Calculated properties

Task: estimate the r2SCAN result for Ti2Ru5GaB2 [#127].
Answer: EFG tensor eigenvalue Vzz for Ti -1.67 ×10²¹ V/m², titanium electric field gradient (EFG) asymmetry parameter 0.54, absolute value of the nuclear quadrupole coupling constant of titanium 10.0 MHz, highest nuclear quadrupole resonance frequency of titanium 2.08 MHz, EFG tensor eigenvalue Vzz for Ga 2.96 ×10²¹ V/m² and gallium electric field gradient (EFG) asymmetry parameter 0.00

Task: estimate the r2SCAN result for LaRh4In6 [I-42m].
Answer: EFG tensor eigenvalue Vzz for La 10.6 ×10²¹ V/m², lanthanum electric field gradient (EFG) asymmetry parameter 0.00, absolute value of the nuclear quadrupole coupling constant of lanthanum 52.8 MHz, highest nuclear quadrupole resonance frequency of lanthanum 11.3 MHz, EFG tensor eigenvalue Vzz for Rh 7.14 ×10²¹ V/m² and rhodium electric field gradient (EFG) asymmetry parameter 0.06

Task: estimate the r2SCAN result for La2Ni9Al [Cmmm].
Answer: EFG tensor eigenvalue Vzz for La 7.50 ×10²¹ V/m², lanthanum electric field gradient (EFG) asymmetry parameter 0.16, absolute value of the nuclear quadrupole coupling constant of lanthanum 37.4 MHz, highest nuclear quadrupole resonance frequency of lanthanum 7.99 MHz, EFG tensor eigenvalue Vzz for Al 2.86 ×10²¹ V/m² and aluminum electric field gradient (EFG) asymmetry parameter 0.69

Task: estimate the r2SCAN+rVV10 result for C14H11NO [#2].
Answer: EFG tensor eigenvalue Vzz for O -14.1 ×10²¹ V/m², oxygen electric field gradient (EFG) asymmetry parameter 0.44, absolute value of the nuclear quadrupole coupling constant of oxygen 8.70 MHz, highest nuclear quadrupole resonance frequency of oxygen 2.52 MHz, EFG tensor eigenvalue Vzz for N -6.39 ×10²¹ V/m² and nitrogen electric field gradient (EFG) asymmetry parameter 0.50

Q: What does r2SCAN give for Mn2FeAs2 [#72]?
A: The EFG tensor eigenvalue Vzz for As is 1.21 ×10²¹ V/m², the arsenic electric field gradient (EFG) asymmetry parameter is 0.57, the absolute value of the nuclear quadrupole coupling constant of arsenic is 9.09 MHz and the highest nuclear quadrupole resonance frequency of arsenic is 4.79 MHz.

Q: What does r2SCAN+U+rVV10 give for Rb2CuVI6 [#5]?
A: The EFG tensor eigenvalue Vzz for Rb is -1.89 ×10²¹ V/m², the rubidium electric field gradient (EFG) asymmetry parameter is 0.47, the absolute value of the nuclear quadrupole coupling constant of rubidium is 6.11 MHz, the highest nuclear quadrupole resonance frequency of rubidium is 3.17 MHz, the EFG tensor eigenvalue Vzz for Cu is 1.49 ×10²¹ V/m² and the copper electric field gradient (EFG) asymmetry parameter is 0.72.

Q: What does r2SCAN give for Cu3Au7Al2 [#2]?
A: The EFG tensor eigenvalue Vzz for Al is -1.93 ×10²¹ V/m², the aluminum electric field gradient (EFG) asymmetry parameter is 0.74, the absolute value of the nuclear quadrupole coupling constant of aluminum is 6.85 MHz and the highest nuclear quadrupole resonance frequency of aluminum is 1.89 MHz.

Task: estimate the r2SCAN result for TiCrPt6 [#123].
Answer: EFG tensor eigenvalue Vzz for Ti -0.69 ×10²¹ V/m², titanium electric field gradient (EFG) asymmetry parameter 0.00, absolute value of the nuclear quadrupole coupling constant of titanium 4.12 MHz, highest nuclear quadrupole resonance frequency of titanium 0.882 MHz, EFG tensor eigenvalue Vzz for Cr -1.84 ×10²¹ V/m² and chromium electric field gradient (EFG) asymmetry parameter 0.00

Task: estimate the r2SCAN result for Cs3Hg2CdF9 [#164].
Answer: EFG tensor eigenvalue Vzz for Cd 0.25 ×10²¹ V/m² and cadmium electric field gradient (EFG) asymmetry parameter 0.00

Task: estimate the r2SCAN result for Y3Mg3CuAgAu [#174].
Answer: EFG tensor eigenvalue Vzz for Y 3.18 ×10²¹ V/m², yttrium electric field gradient (EFG) asymmetry parameter 0.36, EFG tensor eigenvalue Vzz for Mg -0.30 ×10²¹ V/m², magnesium electric field gradient (EFG) asymmetry parameter 0.05, absolute value of the nuclear quadrupole coupling constant of magnesium 1.46 MHz and highest nuclear quadrupole resonance frequency of magnesium 0.438 MHz

Task: estimate the r2SCAN result for Sr2ScAg3Sn4 [#115].
Answer: EFG tensor eigenvalue Vzz for Sr 2.39 ×10²¹ V/m², strontium electric field gradient (EFG) asymmetry parameter 0.58, absolute value of the nuclear quadrupole coupling constant of strontium 17.6 MHz, highest nuclear quadrupole resonance frequency of strontium 2.86 MHz, EFG tensor eigenvalue Vzz for Sc -1.10 ×10²¹ V/m² and scandium electric field gradient (EFG) asymmetry parameter 0.00

Q: What does r2SCAN give for LaPtP [#194]?
A: The EFG tensor eigenvalue Vzz for P is -5.54 ×10²¹ V/m² and the phosphorus electric field gradient (EFG) asymmetry parameter is 0.00.

Task: estimate the r2SCAN result for Gd3OsAl3Ge2 [P-62m].
Answer: EFG tensor eigenvalue Vzz for Gd 4.64 ×10²¹ V/m², absolute value of the nuclear quadrupole coupling constant of gadolinium 143 MHz, highest nuclear quadrupole resonance frequency of gadolinium 71.4 MHz, EFG tensor eigenvalue Vzz for Al -3.70 ×10²¹ V/m² and aluminum electric field gradient (EFG) asymmetry parameter 0.36

Q: What does r2SCAN+U give for Mn5V(PO4)6 [#1]?
A: The EFG tensor eigenvalue Vzz for V is -10.6 ×10²¹ V/m², the vanadium electric field gradient (EFG) asymmetry parameter is 0.24, the absolute value of the nuclear quadrupole coupling constant of vanadium is 13.3 MHz and the highest nuclear quadrupole resonance frequency of vanadium is 2.84 MHz.

Q: What does r2SCAN+rVV10 give for AgAuBr4 [#15]?
A: The EFG tensor eigenvalue Vzz for Ag is 2.98 ×10²¹ V/m² and the silver electric field gradient (EFG) asymmetry parameter is 0.10.

Task: estimate the r2SCAN result for V3AuN [#74].
Answer: EFG tensor eigenvalue Vzz for N 0.53 ×10²¹ V/m², nitrogen electric field gradient (EFG) asymmetry parameter 0.89, absolute value of the nuclear quadrupole coupling constant of nitrogen 0.264 MHz and highest nuclear quadrupole resonance frequency of nitrogen 0.257 MHz

Q: What does r2SCAN give for NiPdCu2 [#59]?
A: The EFG tensor eigenvalue Vzz for Ni is 5.55 ×10²¹ V/m², the nickel electric field gradient (EFG) asymmetry parameter is 0.65, the absolute value of the nuclear quadrupole coupling constant of nickel is 21.7 MHz, the highest nuclear quadrupole resonance frequency of nickel is 11.6 MHz, the EFG tensor eigenvalue Vzz for Pd is 2.79 ×10²¹ V/m² and the palladium electric field gradient (EFG) asymmetry parameter is 0.50.

Task: estimate the r2SCAN result for SrCa2GeN [P4/mmm].
Answer: EFG tensor eigenvalue Vzz for N 0.37 ×10²¹ V/m², nitrogen electric field gradient (EFG) asymmetry parameter 0.00, absolute value of the nuclear quadrupole coupling constant of nitrogen 0.185 MHz and highest nuclear quadrupole resonance frequency of nitrogen 0.139 MHz

Q: What does r2SCAN give for TiNbAlC [#187]?
A: The EFG tensor eigenvalue Vzz for Ti is 1.85 ×10²¹ V/m², the titanium electric field gradient (EFG) asymmetry parameter is 0.00, the absolute value of the nuclear quadrupole coupling constant of titanium is 11.1 MHz, the highest nuclear quadrupole resonance frequency of titanium is 2.37 MHz, the EFG tensor eigenvalue Vzz for Nb is 4.68 ×10²¹ V/m² and the niobium electric field gradient (EFG) asymmetry parameter is 0.00.

Task: estimate the r2SCAN+rVV10 result for SbSe [#44].
Answer: EFG tensor eigenvalue Vzz for Sb -24.7 ×10²¹ V/m², antimony electric field gradient (EFG) asymmetry parameter 0.36, absolute value of the nuclear quadrupole coupling constant of antimony 324 MHz, highest nuclear quadrupole resonance frequency of antimony 94.9 MHz, EFG tensor eigenvalue Vzz for Se -34.9 ×10²¹ V/m² and selenium electric field gradient (EFG) asymmetry parameter 0.16

Q: What does r2SCAN give for La3Cu2Zn2As4 [#164]?
A: The EFG tensor eigenvalue Vzz for Cu is 2.29 ×10²¹ V/m², the copper electric field gradient (EFG) asymmetry parameter is 0.00, the absolute value of the nuclear quadrupole coupling constant of copper is 12.2 MHz, the highest nuclear quadrupole resonance frequency of copper is 6.09 MHz, the EFG tensor eigenvalue Vzz for Zn is 0.75 ×10²¹ V/m² and the zinc electric field gradient (EFG) asymmetry parameter is 0.00.

Q: What does r2SCAN give for Y6In2C [Fm-3m]?
A: The EFG tensor eigenvalue Vzz for Y is -11.4 ×10²¹ V/m², the yttrium electric field gradient (EFG) asymmetry parameter is 0.00, the EFG tensor eigenvalue Vzz for In is 0.00 ×10²¹ V/m² and the EFG tensor eigenvalue Vzz for C is 0.00 ×10²¹ V/m².

Task: estimate the r2SCAN result for Nb4InC2N [#187].
Answer: EFG tensor eigenvalue Vzz for In -23.5 ×10²¹ V/m², indium electric field gradient (EFG) asymmetry parameter 0.00, absolute value of the nuclear quadrupole coupling constant of indium 438 MHz, highest nuclear quadrupole resonance frequency of indium 73.1 MHz, EFG tensor eigenvalue Vzz for C 0.34 ×10²¹ V/m² and carbon electric field gradient (EFG) asymmetry parameter 0.00

Task: estimate the r2SCAN+rVV10 result for C10H7Br3N2O [#2].
Answer: EFG tensor eigenvalue Vzz for O 23.1 ×10²¹ V/m², oxygen electric field gradient (EFG) asymmetry parameter 0.83, absolute value of the nuclear quadrupole coupling constant of oxygen 14.3 MHz and highest nuclear quadrupole resonance frequency of oxygen 3.90 MHz